Calculated properties

A H(i)-O(As) pair in AlAs was studied in HSE06 hybrid DFT, where its net spin moment at charge +2 equals 0 Bohr magnetons and its net spin moment at charge 0 equals 0 Bohr magnetons.
Within DFT (PBEsol), α′-Ag3In is found to have a bulk modulus B of 104 GPa.